We ran r2SCAN+rVV10 on BiSnBS4 in P2_1, #4 and found that its C46 is -0.1 GPa.